Calculated properties

Sc4MnCrCo6 (No. 12) / PBEsol / net spin moment 0.66 μB/atom
Pt (001)/PbO (001) / r2SCAN+rVV10 (remark: this method failed a lab check: a work of adhesion's change between two substrates) / W_sep 1.43 J m⁻² / metal–substrate work of adhesion Wa (not exceeding 2σ_metal) 1.43 J m⁻² / angle of contact 115 deg
Ca2Sn4BiSb3 (No. 6), at 4 GPa / SevenNet-l3i5 (machine-learned potential) / average volume per atom 26.6 A^3/atom
Ba2MgSeO6 (Fm-3m) / r2SCAN + spin-orbit coupling / Seebeck coefficient at zero doping and 900 K with 1/τ(E) ∝ DOS(E) -807 μV K⁻¹
C9H18Cl4N3O2P3 (No. 2) / r2SCAN+rVV10 / average volume per atom 11.1 A^3/atom
In2TeSe2 (No. 109), at 300 K / r2SCAN+rVV10 / frequency below which phonons contribute 50% of κL in 100 nm grains 26 1/cm / frequency below which phonons contribute 90% of κL in 100 nm grains 107 1/cm
Zr2CuAu3 (No. 99) / r2SCAN / mean density of states in a window of roughly ±0.2 eV centred on EF 0.524 states/eV per atom
ScZnGa (P63mc) / r2SCAN / real relative permittivity (n² − k²) at 633 nm -4.0 / imaginary part of the dielectric constant at a wavelength of 633 nm 21
Ba3W2O9 (01-12) with a CaS (100) overlayer / r2SCAN+rVV10 / W_sep 0.576 J m⁻² / d_min (film–substrate) 2.28 Å / interface dipole potential step ΔV 0.277 eV
YInSi (No. 63) / r2SCAN / DOS at the Fermi level 0.45 per eV per atom
RuAg4 (No. 166) / MACE-MPA-0 (machine-learned potential) / formation energy 0.25 eV per atom
CHCuN7 (No. 19) / r2SCAN+rVV10 / main component Vzz of the EFG tensor at Cu -13.1 ×10²¹ V/m² / ηQ(Cu) 0.24 / magnitude of e²qQ/h at the Cu site 69.9 MHz / highest nuclear quadrupole resonance frequency of copper 35.3 MHz / main component Vzz of the EFG tensor at C -2.01 ×10²¹ V/m² / ηQ(C) 0.58
Mg3GeTe (No. 156) / r2SCAN+rVV10 / formation energy -0.51 eV per atom
YAgTe2 (P-421m), interstitial Ag, in the growth that favours it most / r2SCAN+rVV10 with HSE06 band edges / formation energy with the Fermi level at midgap 0.79 eV
Ga2SbP (Pmc21) / r2SCAN / B0 67 GPa
CuAsS2 (No. 62) / r2SCAN+rVV10 / ΔE_hull 47 meV atom⁻¹ / E_coh 3.57 eV per atom / mass per unit volume 4.45 g/cc